Calculated properties

According to r2SCAN shifted to the HSE06 gap, B2BaMgO5 in #14 has an index of refraction at 589 nm approximately perpendicular to the bc-plane of 1.64, an index of refraction along b at a wavelength of 589 nm of 1.70 and a refractive index (589 nm, 4° from c) of 1.70.